DFT results

DFT (r2SCAN) predicts that LuCoGa5 [P4/mmm] has a vibrational entropy S_vib at T = 50 K of 23.8 J/(mol K), a vibrational entropy S_vib at T = 100 K of 83.3 J/(mol K), a vibrational entropy S_vib at T = 200 K of 179.9 J/(mol K), a vibrational entropy S_vib at T = 298 K of 244.3 J/(mol K), a vibrational entropy S_vib at T = 600 K of 363.3 J/(mol K) and a vibrational entropy S_vib at T = 1000 K of 451.5 J/(mol K). DFT (r2SCAN) gives Ag2HgSiSe2S2 [Fmm2, orthorhombic] a vibrational entropy S_vib at T = 50 K of 77.6 J/(mol K), a vibrational entropy S_vib at T = 100 K of 150.4 J/(mol K), a vibrational entropy S_vib at T = 200 K of 255.2 J/(mol K), a vibrational entropy S_vib at T = 298 K of 326.4 J/(mol K), a vibrational entropy S_vib at T = 600 K of 460.0 J/(mol K) and a vibrational entropy S_vib at T = 1000 K of 560.0 J/(mol K). r2SCAN+rVV10 predicts that Sr6Bi3O2 [I4/mmm] has a vibrational entropy S_vib at T = 50 K of 77 J/(mol K), a vibrational entropy S_vib at T = 100 K of 192 J/(mol K), a vibrational entropy S_vib at T = 200 K of 352 J/(mol K), a vibrational entropy S_vib at T = 298 K of 454 J/(mol K), a vibrational entropy S_vib at T = 600 K of 641 J/(mol K) and a vibrational entropy S_vib at T = 1000 K of 780 J/(mol K). r2SCAN+rVV10 predicts that Ba4SnTe5 [I4] has a vibrational entropy S_vib at T = 50 K of 114 J/(mol K), a vibrational entropy S_vib at T = 100 K of 249 J/(mol K), a vibrational entropy S_vib at T = 200 K of 411 J/(mol K), a vibrational entropy S_vib at T = 298 K of 509 J/(mol K), a vibrational entropy S_vib at T = 600 K of 682 J/(mol K) and a vibrational entropy S_vib at T = 1000 K of 809 J/(mol K).